Compound & Space group & System & Method & Remark & Result \\
\hline
MgB$_{16}$N$_{16}$ & #156 & - & DD-r2SCANH & - & excess of the least direct gap over the band gap by DD-r2SCANH 1.72 eV \\
BiAl2Se4 & P4/nnc & P on Se's site, in the growth that favours it most & r2SCAN+rVV10 with HSE06 band edges & further charges may be stable & formation energy with Fermi level at valence band top (charge +1) 0.87 eV; formation energy with Fermi level at valence band top (charge 0) 1.41 eV; formation energy with Fermi level at valence band top (charge -1) 2.29 eV \\
Tb$_5$O$_4$(SeO$_3$)$_2$Cl$_3$ & #12 & - & HSE06 & 4f levels left out & theoretical band gap 5.39 eV \\
Nb$_6$InSb(1 1 0) & #200 & terminated by a half layer of InSb over 2 Nb & r2SCAN & - & outer atoms move out from slab middle (Sb) -0.10 Å; outer atoms move out from slab middle (In) 0.04 Å \\